First-principles data

| Formula | Space group | Theory | Result |
|---|---|---|---|
| NaCl-type MgSe | - | HSE03 | volume of the unit cell (Z = 4) 162.9 Å³; volume per atom 20.36 Å³ |
| BaPbSn2O6 | No. 25 | GGA-PBEsol | volume of the unit cell (Z = 1) 139.6 Å³ |
| CsPbI2Br perovskite | No. 123 | GGA-PBEsol | unit cell volume 231.0 Å³; number of formula units Z 1 |
| Ba2Pd3Au | No. 166 | r²SCAN | cell volume V (hexagonal axes, 18 atoms) 400.3 Å³ |
| AuPd2In | No. 123 | r²SCAN | conventional cell volume 66.45 Å³; number of formula units Z 1 |
| YAgO2 | No. 166 | B3PW91 | unit cell volume (hexagonal axes, Z = 3) 198.9 Å³ |
| ordered In0.2Ga0.8As | No. 82 | GGA-PBEsol | cell volume (20 atoms) 478.9 Å³ |
| Cu2Bi2O2SSe | No. 99 | PBEsol+D3(BJ) | unit cell volume 125.2 Å³; number of atoms in the cell 8; volume per atom 15.64 Å³ |
| Ni2Cu3Al3 | No. 189 | revTPSS | conventional cell volume 97.78 Å³; number of formula units Z 1 |
| LiGaTi2O6 | No. 146 | r²SCAN | cell volume V (hexagonal axes) 297.3 Å³; number of atoms in the cell 30 |
| LaPtPb2Si | No. 107 | r²SCAN | conventional cell volume 247.6 Å³; number of atoms in the cell 10 |
| Ba2CaIn2O6 | No. 139 | r²SCAN | conventional cell volume 351.6 Å³; number of formula units Z 2 |
| HfAuAl | No. 187 | PET-OMat-S (machine-learned potential) | unit cell volume (3 atoms) 54.67 Å³; volume per atom 18.22 Å³ |
| In3AlN4 | No. 215 | RPBE | cell volume 118.5 Å³; number of formula units Z 1 |
| Tl4WO5 | No. 9 | r²SCAN | unit cell volume (Z = 4) 957.2 Å³ |
| Ag6TeF12 | No. 148 | r²SCAN | unit cell volume (hexagonal axes) 884.1 Å³; number of atoms in the cell 57 |
| InGaMo2O8 | No. 164 | r²SCAN+U | unit cell volume 199.8 Å³; number of formula units Z 1; volume per atom 16.65 Å³ |
| GaMo4S8 | F-43m | rVV10 | volume of the unit cell (52 atoms) 964.6 Å³ |
| Li2CdGe | Fm-3m | PET-MAD-S 1.6 (machine-learned potential) | cell volume V (Z = 4) 261.0 Å³; volume per atom 16.31 Å³ |
| Hf4IrAu | No. 123 | r²SCAN | cell volume V (Z = 1) 117.3 Å³ |
| alumotantite (AlTaO4) | - | r²SCAN | unit cell volume 240.2 Å³; number of formula units Z 4 |
| Nb6Ru5Pt | C2/m | r²SCAN | cell volume V 381.1 Å³; number of formula units Z 2 |
| TiMoC2 | No. 166 | r²SCAN | volume of the conventional unit cell (hexagonal axes, 12 atoms) 122.5 Å³; volume per atom 10.20 Å³ |
| Ba2MgN6Ge6O6 | R-3 | MACE-MPA-0 (machine-learned potential) | volume of the unit cell (hexagonal axes) 981.9 Å³; number of atoms in the cell 63 |